Mo3FeB3 [Cmcm, No. 63]; r²SCAN+SOC; orbital contribution to the Fe magnetic moment with spins oriented along the a axis: 0.057 μB; μ_orb of Fe (spins ∥ b): 0.041 μB
TaCrAl [Imma, No. 74]; r²SCAN+SOC; local orbital moment on Cr for spin quantisation along the c axis: -0.054 μB; orbital contribution to the Cr magnetic moment with spins oriented along the a axis: -0.049 μB
Hf2MnFe [P4/mmm, No. 123]; r²SCAN+SOC; local orbital moment on Mn for spin quantisation along the c axis: -0.039 μB; local orbital moment on Fe for spin quantisation along the c axis: 0.071 μB; orbital contribution to the Mn magnetic moment with spins oriented along the a axis: -0.061 μB; orbital contribution to the Fe magnetic moment with spins oriented along the a axis: 0.069 μB
Sc4Co2RuGa [R-3m, No. 166]; r²SCAN+SOC; mL(Co) with the spin axis along [0.50 1 0.20]: 0.052 μB; orbital contribution to the Co magnetic moment with spins oriented along the a axis: 0.052 μB; orbital contribution to the Ru magnetic moment with spins oriented along the a axis: 0.002 μB
BaRhAsO6 [P312, No. 149]; r²SCAN+SOC; mL(O) with the spin axis along [−0.02 0 1]: 0.005 μB
TaCoNi4 [P6/mmm, No. 191]; r²SCAN+SOC; local orbital moment on Ta for spin quantisation along the c axis: -0.008 μB; local orbital moment on Ni for spin quantisation along the c axis: 0.004 μB; orbital contribution to the Co magnetic moment with spins oriented along the a axis: 0.054 μB; orbital contribution to the Ni magnetic moment with spins oriented along the a axis: 0.002 μB
KTiS2 [R-3m]; r²SCAN+SOC; local orbital moment on Ti for spin quantisation along the c axis: -0.013 μB